Computed values

[r²SCAN with spin-orbit coupling, self-consistent] CuCrCl4 (No. 123): self-consistent anisotropy constant K in r2SCAN = -0.11 MJ/m³, self-consistent anisotropy energy per magnetic atom in r2SCAN = -0.134 meV
[r²SCAN with spin-orbit coupling, self-consistent] VCoAsTe (No. 156): self-consistent anisotropy constant K in r2SCAN = 1.73 MJ/m³, self-consistent anisotropy energy per magnetic atom in r2SCAN = 0.384 meV